Computed values

Calculations on TaRu(101)/SrMnO3(110) with r2SCAN+rVV10 (remark: this method failed a lab check: work of separation) yield a work per unit area to separate the interface into two free surfaces of 3.82 J m-2.

Calculations on a C dopant on an O site (CO) in calcium pyroselenite (CaSe2O5) in Pbca (site 8c at 0.21 0.21 0.01, in the growth that favours it most) with r2SCAN with HSE06 band edges (remark: further charges may be stable) yield a formation energy for EF in the middle of the band gap of 5.91 eV.